First-principles data

Cu5 Ni6 Pt3 (No. 8) by EAM (force field) -> cell volume (28 atoms) 329.9 Å³
molybdenum diiodide (MoI$_2$) (No. 64) by DFT-r2SCAN -> unit cell volume 2735 Å³, number of atoms in the cell 72, volume per atom 37.98 Å³
WMn2GaB4 (Pmmm) by DFT-PBEsol -> cell volume V 72.43 Å³, number of atoms in the cell 8
Bi2 O1 Te2 (No. 12) by rVV10 -> unit cell volume 605.5 Å³, number of formula units Z 4
Bi3 C2 Sc6 (No. 139) by PET-OMat-S (machine-learned potential) -> cell volume V (Z = 2) 486.0 Å³
Ni2RhCu (Cm) by DFT-r2SCAN -> volume of the unit cell (8 atoms) 93.76 Å³
Ag2 Sc1 Si2 (No. 139) by DFT-HSE06 -> volume of the unit cell (Z = 2) 174.9 Å³, volume per atom 17.49 Å³
Ga4 Mn1 Pd2 (No. 131) by DFT-r2SCAN -> volume of the conventional unit cell 214.3 Å³, number of atoms in the cell 14
PbTi2SnO6 (R3m) by DFT-r2SCAN -> unit cell volume (hexagonal axes, Z = 3) 378.2 Å³
C6 Ge1 Si6 Sn1 (No. 160) by optB88-vdW -> volume of the unit cell (hexagonal axes) 527.3 Å³, number of formula units Z 3
Ce2MnN3 (Immm) by DFT-r2SCAN -> conventional cell volume 164.9 Å³, number of atoms in the cell 12, volume per atom 13.74 Å³
RbKBrI (P4/mmm) by DFT-PBE -> conventional cell volume 180.3 Å³, number of formula units Z 1, volume per atom 45.06 Å³